DFT results

Within DFT-PBEsol, Y2IrCo3 (space group R-3m) (remark: doubtful: it relaxed to a cell whose proportions differ from the given one's by over 8%) is found to have a unit cell volume (hexagonal axes) of 274.6 Å³ and a number of atoms in the cell of 18.
Within SCAN, A15 V3Au is found to have a unit cell volume (8 atoms) of 111.3 Å³ and a volume per atom of 13.91 Å³.
Within r²SCAN+rVV10, C7H13EuN2O12 (space group P-1) is found to have a unit cell volume of 1264 Å³ and a number of atoms in the cell of 140.
Within DFT-PBEsol, Mg3Zr4Al (space group P4/mmm) is found to have a unit cell volume of 164.7 Å³ and a number of formula units Z of 1.
Within r²SCAN+U, CrF4 (space group I41) is found to have a unit cell volume (40 atoms) of 559.6 Å³.
Within r²SCAN+SOC, BaSrPdSi (space group R3m) is found to have a unit cell volume (hexagonal axes) of 428.6 Å³ and a number of atoms in the cell of 12.
Within PET-OMAD-S (machine-learned potential), ZnSnN2 (space group P-6m2) is found to have a unit cell volume (Z = 1) of 51.18 Å³.
Within hybrid DFT (HSE06), ZrTaW8 (space group P-1) is found to have a unit cell volume (10 atoms) of 164.2 Å³.
Ba2OBr2 (space group Ibam) was studied in DFT (LDA), where its unit cell volume (Z = 4) equals 579.8 Å³.
Pd2AgAl (space group P4/mmm) was studied in DFT-PBEsol, where its unit cell volume equals 58.96 Å³, its number of atoms in the cell equals 4 and its volume per atom equals 14.74 Å³.
KLiCo2Ga5 (space group I4/mcm) was studied in DFT-PBEsol, where its unit cell volume equals 640.1 Å³ and its number of atoms in the cell equals 36.
Within mBEEF, ordered Ga0.5Al0.5Bi (space group R3m) is found to have a unit cell volume (hexagonal axes, 12 atoms) of 385.5 Å³ and a volume per atom of 32.12 Å³.
La2Pt2IBr (space group C2/m) was studied in rVV10, where its unit cell volume (24 atoms) equals 764.9 Å³.
Within DFT-PBEsol, Mg3ZnBi2Sb2N8 (space group P1) is found to have a unit cell volume (16 atoms) of 238.6 Å³.
Ba3GdRe2O9 (space group P63/mmc) was studied in DFT (r2SCAN), where its unit cell volume equals 447.0 Å³, its number of atoms in the cell equals 30 and its volume per atom equals 14.90 Å³.
MgAu8 (space group I4/mmm) was studied in MACE-MPA-0 (machine-learned potential), where its unit cell volume equals 323.9 Å³ and its number of atoms in the cell equals 18.
Within DFT (r2SCAN), BaCd2N2 (space group P-3m1) is found to have a unit cell volume (5 atoms) of 90.00 Å³.
Within r²SCAN+D4, BiBr3 (space group Cmcm) is found to have a unit cell volume (Z = 4) of 564.8 Å³.
ScMoN3 (space group P4mm) was studied in DFT-PBE, where its unit cell volume equals 67.27 Å³ and its number of formula units Z equals 1.
Within DFT (r2SCAN), TiCu5 (space group F-43m) is found to have a unit cell volume (24 atoms) of 299.0 Å³ and a volume per atom of 12.46 Å³.
monoclinic BaCO3 (space group P21/m) was studied in PET-OMAD-S (machine-learned potential), where its unit cell volume (Z = 2) equals 154.9 Å³ and its volume per atom equals 15.49 Å³.
C15 ZrMn2 (space group Fd-3m) was studied in DFT-PBEsol, where its unit cell volume (Z = 8) equals 332.3 Å³ and its volume per atom equals 13.85 Å³.
Nb3Ta2W3 (space group Immm) was studied in PET-MAD-S 1.6 (machine-learned potential), where its unit cell volume equals 276.4 Å³ and its number of formula units Z equals 2.
Ga2CrAlO6 (space group R3) was studied in OFR2, where its unit cell volume (hexagonal axes, 30 atoms) equals 281.8 Å³ and its volume per atom equals 9.393 Å³.